1. full-Heusler Co2ZrSn: r²SCAN calculated whole band gap of the insulating spin 1.52 eV